Calculated properties

| Compound | Space group | Theory | N(EF) [per eV per atom] |
|---|---|---|---|
| Al₉LaY₂ | R3̄m, no. 166 | r²SCAN | 0.44 |
| La₂NiPd₃Sn₄ | P4̄m2, no. 115 | r²SCAN | 0.58 |
| MnNi₅ | P4/mmm, no. 123 | r²SCAN | 0.98 |
| SrPt2Cd4 | P42/mnm | r²SCAN | 0.32 |
| InSn₃Te₄ | P4/mmm, no. 123 | r2SCAN+rVV10 | 0.19 |
| In₇Zn | Fm3̄m, no. 225 | r²SCAN | 0.39 |
| YRh4In6 | I-42m | r²SCAN | 0.54 |
| MgSc₃Zr₄ | P1̄, no. 2 | r²SCAN | 1.07 |
| Pd₂Pt₉Rh | P4/mmm, no. 123 | r²SCAN | 1.52 |
| MnPd₄V | Pmmm, no. 47 | r²SCAN | 0.60 |
| BaBiO₄Sr | I4mm, no. 107 | r²SCAN | 0.10 |
| ZrTiIr | Pnma | r²SCAN | 0.75 |
| RbSe₆ | C2/c, no. 15 | r2SCAN+rVV10 | 0.12 |
| Al₂BaZn | R3m, no. 160 | r²SCAN | 0.49 |
| Au₂Ca₅Pd₂ | Cmce, no. 64 | r²SCAN | 0.54 |
| Sc4RuAu3 | P4/mmm | r²SCAN | 0.56 |